Computed values

We ran DFT-r2SCAN on Mg9In2Sn (P4/mmm) and found that its absorption of a small sphere in water (400 to 700 nm) is 8.1 μm²/μm³ and its absorption of a small sphere in water (700 to 1350 nm) is 2.6 μm²/μm³.

When LaYPt2Ga2 (P-3m1) is calculated with DFT-r2SCAN, the absorption of a small sphere in water (400 to 700 nm) is 23 μm²/μm³ and the absorption of a small sphere in water (700 to 1350 nm) is 6.5 μm²/μm³.

When LaRu2GeAs (I4mm) is calculated with DFT-r2SCAN, the absorption of a small sphere in water (400 to 700 nm) is 14 μm²/μm³ and the absorption of a small sphere in water (700 to 1350 nm) is 7.3 μm²/μm³.

When YMgPd4Al2 (R-3m) is calculated with DFT-r2SCAN, the absorption of a small sphere in water (400 to 700 nm) is 33 μm²/μm³ and the absorption of a small sphere in water (700 to 1350 nm) is 3.1 μm²/μm³.

We ran DFT-r2SCAN on LiTa3B8 (P6/mmm) and found that its absorption of a small sphere in water (400 to 700 nm) is 17 μm²/μm³ and its absorption of a small sphere in water (700 to 1350 nm) is 4.1 μm²/μm³.

We ran DFT-r2SCAN on MgPt (P4/mmm) and found that its absorption of a small sphere in water (400 to 700 nm) is 18 μm²/μm³ and its absorption of a small sphere in water (700 to 1350 nm) is 4.9 μm²/μm³.

When Y2CSb (R-3m) is calculated with DFT-r2SCAN, the absorption of a small sphere in water (400 to 700 nm) is 26 μm²/μm³ and the absorption of a small sphere in water (700 to 1350 nm) is 6.1 μm²/μm³.

When Zr2InC MAX phase is calculated with DFT-r2SCAN, the absorption of a small sphere in water (400 to 700 nm) is 15 μm²/μm³ and the absorption of a small sphere in water (700 to 1350 nm) is 5.4 μm²/μm³.

We ran DFT-r2SCAN on Zr5Pb3P (P63/mcm) and found that its absorption of a small sphere in water (400 to 700 nm) is 13 μm²/μm³ and its absorption of a small sphere in water (700 to 1350 nm) is 4.7 μm²/μm³.

We ran DFT-r2SCAN on La2YPd4Ge3 (P-4m2) and found that its absorption of a small sphere in water (400 to 700 nm) is 19 μm²/μm³ and its absorption of a small sphere in water (700 to 1350 nm) is 7.1 μm²/μm³.

When Sc2Ni3Zn (P63/mmc) is calculated with DFT-r2SCAN, the absorption of a small sphere in water (400 to 700 nm) is 17 μm²/μm³ and the absorption of a small sphere in water (700 to 1350 nm) is 3.9 μm²/μm³.

We ran r²SCAN+rVV10 on In3Sb (Pmmm) and found that its absorption of a small sphere in water (400 to 700 nm) is 5.4 μm²/μm³ and its absorption of a small sphere in water (700 to 1350 nm) is 1.4 μm²/μm³.

We ran DFT-r2SCAN on Ni5AgZn6 (Cmmm) and found that its absorption of a small sphere in water (400 to 700 nm) is 23 μm²/μm³ and its absorption of a small sphere in water (700 to 1350 nm) is 5.4 μm²/μm³.

We ran DFT-r2SCAN on CaMgZn (Pnma) and found that its absorption of a small sphere in water (400 to 700 nm) is 25 μm²/μm³ and its absorption of a small sphere in water (700 to 1350 nm) is 3.2 μm²/μm³.

When TiTaCrRh (P4mm) is calculated with DFT-r2SCAN, the absorption of a small sphere in water (400 to 700 nm) is 11 μm²/μm³ and the absorption of a small sphere in water (700 to 1350 nm) is 3.6 μm²/μm³.

When YRhAl5 (P4/mmm) is calculated with DFT-r2SCAN, the absorption of a small sphere in water (400 to 700 nm) is 15 μm²/μm³ and the absorption of a small sphere in water (700 to 1350 nm) is 6.3 μm²/μm³.

We ran DFT-r2SCAN on LaPdPt2Si2 (P-3m1) and found that its absorption of a small sphere in water (400 to 700 nm) is 23 μm²/μm³ and its absorption of a small sphere in water (700 to 1350 nm) is 3.8 μm²/μm³.

We ran DFT-r2SCAN on La2RuGe (P21/m) and found that its absorption of a small sphere in water (400 to 700 nm) is 14 μm²/μm³ and its absorption of a small sphere in water (700 to 1350 nm) is 5.5 μm²/μm³.

We ran DFT-r2SCAN on Ru4Rh4Pt (I4/mmm) and found that its absorption of a small sphere in water (400 to 700 nm) is 5.9 μm²/μm³ and its absorption of a small sphere in water (700 to 1350 nm) is 1.4 μm²/μm³.

When Hf2ZrPt9 (P4/mmm) is calculated with DFT-r2SCAN, the absorption of a small sphere in water (400 to 700 nm) is 6.7 μm²/μm³ and the absorption of a small sphere in water (700 to 1350 nm) is 1.2 μm²/μm³.

When Pt8Zn2Ga (C2/m) is calculated with DFT-r2SCAN, the absorption of a small sphere in water (400 to 700 nm) is 14 μm²/μm³ and the absorption of a small sphere in water (700 to 1350 nm) is 3.6 μm²/μm³.

We ran DFT-r2SCAN on SrCaAgZn (F-43m) and found that its absorption of a small sphere in water (400 to 700 nm) is 36 μm²/μm³ and its absorption of a small sphere in water (700 to 1350 nm) is 7.2 μm²/μm³.

We ran DFT-r2SCAN on CaPd6Cu6 (Immm) and found that its absorption of a small sphere in water (400 to 700 nm) is 18 μm²/μm³ and its absorption of a small sphere in water (700 to 1350 nm) is 5.9 μm²/μm³.

When Ni2CuBi4 (Cmcm) is calculated with r²SCAN+rVV10, the absorption of a small sphere in water (400 to 700 nm) is 13 μm²/μm³ and the absorption of a small sphere in water (700 to 1350 nm) is 4.8 μm²/μm³.